Simulation summary

r²SCAN predicts that tetragonal NaTaO3 has a closest Ta–O contact distance of 1.98 Å and a closest Na–O contact distance of 2.50 Å.

r²SCAN+rVV10 gives monoclinic Ce1 Cl8 Pb2 (C2/m, no. 12) a closest Ce–Cl contact distance of 2.56 Å and a closest Pb–Cl contact distance of 2.76 Å.

r²SCAN+rVV10 gives monoclinic H2 Mn1 S2 (C2/m, no. 12) a nearest-neighbour H–H distance of 0.75 Å and a closest Mn–S contact distance of 2.33 Å.

r²SCAN predicts that triclinic F6 Pb1 Ru1 (P-1, no. 2) has a closest Ru–F contact distance of 1.90 Å and a closest Pb–F contact distance of 2.47 Å.